DFT results

Within r2SCAN+rVV10, tetragonal In<sub>2</sub>SnTe (space group No. 122) is found to have a compression modulus of 39 GPa.

Within MEAM (force field), tetragonal Ag<sub>3</sub>Cu<sub>2</sub> (space group No. 139) is found to have a compression modulus of 123 GPa.

Within DFT (r2SCAN), AgScO2 (space group P63/mmc) is found to have a compression modulus of 137 GPa.

Within DFT (r2SCAN), monoclinic UFeGe is found to have a compression modulus of 96 GPa.

Within DFT (r2SCAN), GaTaO4 (space group C2/m) is found to have a compression modulus of 188 GPa.

rhombohedral MgGeF<sub>6</sub> (space group No. 148) was studied in DFT (r2SCAN), where its compression modulus equals 31 GPa.

rhombohedral CoBe<sub>8</sub>Ga (space group No. 166) was studied in DFT (r2SCAN), where its compression modulus equals 130 GPa.

La4Pd3PtBi4 (space group P-43m) was studied in DFT (r2SCAN), where its compression modulus equals 77 GPa.